Calculated properties

compound & symmetry & theory & result \\
\hline
Zr2WVO8 & Cmmm & GGA-PBEsol & conventional cell volume 283.6 Å³; number of formula units Z 2 \\
ThSO$_7$Se & No. 31 & r²SCAN & unit cell volume (20 atoms) 377.0 Å³; volume per atom 18.85 Å³ \\
ZnCd$_3$RbPAs$_2$ & No. 25 & LAK & volume of the conventional unit cell (Z = 1) 214.0 Å³ \\
Ba4Fe3O9 & Cm & r²SCAN & unit-cell volume (Z = 2) 493.1 Å³ \\